Calculations on KSrTbWO6 (F-43m, no. 216) with DFT-r2SCAN yield a distance to the next valence band of 0.00 eV.
Calculations on C12H8B2I2 (C2/m, no. 12) with r2SCAN+rVV10 yield a distance to the next valence band of 0.05 eV.
Calculations on TlPaCl6 (R-3) with r2SCAN+rVV10 yield a distance to the next valence band of 0.53 eV.
Calculations on KV2IO8 (C2/m, no. 12) with DFT-r2SCAN yield a distance to the next valence band of 1.18 eV.
Calculations on BaSrZnS3 (Pnma, no. 62) with r2SCAN+rVV10 yield a distance to the next valence band of 0.00 eV.
Calculations on In3IBr2 (I4/mmm) with r2SCAN+rVV10 yield a distance to the next valence band of 0.77 eV.
With r2SCAN+rVV10, we obtain for C12H9BrN2 (P-1, no. 2) a distance to the next valence band of 0.03 eV.
Calculations on C9H8BrIOSe (P21, no. 4) with r2SCAN+rVV10 yield a distance to the next valence band of 0.10 eV.
With r2SCAN+rVV10, we obtain for Cu2InGaTe4 (I-4, no. 82) a distance to the next valence band of 0.00 eV.
With r2SCAN+rVV10, we obtain for Cs2KGaCl6 (Fm-3m, no. 225) a distance to the next valence band of 0.00 eV.
Calculations on Rb2NaAl6F21 (C2, no. 5) with DFT-r2SCAN yield a distance to the next valence band of 0.01 eV.
With DFT-r2SCAN, we obtain for Ca2SiO4 (P21/m, no. 11) a distance to the next valence band of 0.15 eV.
With r2SCAN+rVV10, we obtain for Li2BaGeSe3S (Cm, no. 8) a distance to the next valence band of 0.45 eV.
Calculations on chalcopyrite GaAlAs2 (I-42d) with DFT-r2SCAN yield a distance to the next valence band of 0.00 eV.
Calculations on Ba3Bi(BO3)3 (R-3, no. 148) with DFT-r2SCAN yield a distance to the next valence band of 0.26 eV.
Calculations on BaTb2ZnO5 (Pnma, no. 62) with DFT-r2SCAN yield a distance to the next valence band of 0.00 eV.
With r2SCAN+rVV10, we obtain for Fr3IBr2 (P-3m1, no. 164) a distance to the next valence band of 0.00 eV.
Calculations on LaTaO4 (Pbca, no. 61) with DFT-r2SCAN yield a distance to the next valence band of 0.00 eV.
Calculations on Ra2Pb3O8 (C2/m) with DFT-r2SCAN yield a distance to the next valence band of 0.19 eV.
Calculations on Cs4SBrF (P21/m) with r2SCAN+rVV10 yield a distance to the next valence band of 0.00 eV.
Calculations on ZnBeS2 (P3m1, no. 156) with DFT-r2SCAN yield a distance to the next valence band of 0.00 eV.
With DFT-r2SCAN, we obtain for pekovite (SrSi2B2O8) a distance to the next valence band of 0.00 eV.
Calculations on CsLi3Cl4 (Cmcm, no. 63) with DFT-r2SCAN yield a distance to the next valence band of 0.00 eV.
Calculations on CaV2TeO8 (C2/m) with DFT-r2SCAN yield a distance to the next valence band of 1.47 eV.